First-principles data

Fe3Ir (space group P63/mmc) by PBE -> magnetic moment per formula unit 0.00 μB
Hg2CdTe2I2 (space group I212121) by r²SCAN+rVV10 -> magnetic moment 0.00 μB per formula unit
Cs2PbHgCl6 (space group C2/m) by r²SCAN+rVV10 -> total spin moment 0.00 μB/formula unit
SnVPtS6 (space group Cm) by r²SCAN+rVV10 (remark: another spin order may be lower) -> total spin moment 1.00 μB/formula unit
Sr3Ni6Sb4P2 (space group Immm) by r²SCAN -> total spin moment per formula unit 0.00 μB
rock-salt cobalt mononitride by WC -> net magnetic moment 0.19 μB/formula unit
tusionite (MnSn(BO3)2) by r²SCAN+U -> net magnetic moment 0.00 μB/formula unit
Fe2CoPtNi2 (space group P4mm) by v2-sregTM (remark: another spin order may be lower) -> net magnetic moment 8.81 μB per formula unit
Mg3PtSi4P8 (space group P-4) by r²SCAN -> magnetic moment 0.00 μB per formula unit
PdTeSe (space group Cc) by r²SCAN+rVV10 -> magnetic moment 0.00 μB/formula unit
V2Cd2C (space group P-3m1) by r²SCAN -> total spin moment per formula unit 0.00 μB
Co7Cu (space group Fm-3m) by r²SCAN (remark: another spin order may be lower) -> total spin moment per formula unit 12.82 μB